Simulation summary

Calculations on α-TeO2 (wavelength: 589) with HSE06 with independent particles, at long wavelengths yield a long-wave refractive index by independent particles on HSE06's bands of 2.14 and a long-wave birefringence by independent particles on HSE06's bands of 0.098. In experiments on TeO2 (P41212), the refractive index is 2.35 and the size of the birefringence is 0.16 (paratellurite, single crystal, at 589 nm).
With r2SCAN+rVV10, we obtain for C (space group Fd-3m) a bulk modulus of 454 GPa. When it is measured, the bulk modulus is 442 GPa (diamond, isothermal).
Calculations on ScPd2In4 (space group P4/mmm) with DFT (r2SCAN) yield a reflectance (450 nm) of 45 %, a reflectance (550 nm) of 49 %, a reflectance (633 nm) of 55 % and a reflectance (650 nm) of 56 %.
Calculations on wurtz-stannite Cu2ZnSiS4 with r2SCAN + SOC yield a undoped carriers of each sign (900 K) of 1e+15 per cm³.
With DFT (r2SCAN), we obtain for Hf3NbMn8 (space group P3m1) a field gradient Vzz (Nb) of -2.19 ×10²¹ V/m², a field gradient's asymmetry (Nb) of 0.11, a quadrupole coupling size (Nb) of 16.9 MHz and a highest NQR line (Nb) of 2.82 MHz.
Calculations on C16H14Cl3N3O (space group P-1) with r2SCAN+rVV10 yield an electron density of states mass of 8.4 m_e, an effective density of conduction states at 300 K of 6.1e+20 per cm³, a distance to the next conduction band of 0.00 eV, a hole mass of 4.4 m_e, a hole density of states mass of 6.5 m_e and an effective density of valence states at 300 K of 4.2e+20 per cm³.
With Boltzmann equation in r2SCAN, we obtain for Mg2VO3 (space group P-3m1) (remark: without scattering by spins) a ratio of the best direction's lattice thermal conductivity to the worst's at 300 K by the Boltzmann equation in r2SCAN of 1.44, a lattice thermal conductivity in r2SCAN at 300 K in the worst direction of 22.33 W/(m K) and a mean lattice thermal conductivity at 300 K by the Boltzmann equation in r2SCAN of 28.94 W/(m K).
Calculations on MgYAlPb2 (space group P3m1) with hybrid DFT (HSE06) yield a density of states within about 0.2 eV of the Fermi level of 0.139 states/eV per atom.
With the study of a defect in HSE06 (with r2SCAN+rVV10's lattice and size correction), we obtain for molybdenum incorporated on the indium sublattice in SrIn2Te2Se2 (space group Cccm) a defect's donor level by HSE06, below the conduction-band bottom of 1.12 eV and a defect's deepest level by HSE06, from the nearer band edge of 1.06 eV.
Calculations on CmBr2Cl6 (space group P-1) with r2SCAN+rVV10 yield a volume of 30.1 Å³ per atom.
Calculations on LuBiO4 (space group C2/c) with GW (G0W0@r2SCAN) yield a calculated band gap of 2.09 eV.
Calculations on BaRaPb2F8 (space group P4/mmm) with SCAN yield a mean electron mass of 0.52 electron masses.
With DFT (r2SCAN), we obtain for LaYPtCu (space group Amm2) an elastic constant (C44) of 17.6 GPa, an elastic constant (C55) of 29.7 GPa and an elastic constant (C66) of 24.6 GPa.
Calculations on ZnPtF6 (space group P-31c) with hybrid DFT (HSE06) yield a calculated band gap of 4.34 eV.
Calculations on Cu2ZnO3 (space group Pmmn) (T/K = 300) with DFT (r2SCAN) yield a frequency below which heat is carried (50%) of 66 cm-1 and a frequency below which heat is carried (90%) of 235 cm-1.
With DFT (r2SCAN), we obtain for YNiB4 (space group I4/mmm) a phonon energy below which half of the resistivity at 77 K lies of 20 meV.